Simulation summary

formula & space group & functional & remark & highest optical phonon frequency at Γ [cm^-1] \\
\hline
Y2NiZn & P4/mmm, No. 123 & SevenNet-0 (machine-learned potential) & without LO-TO splitting & 145 \\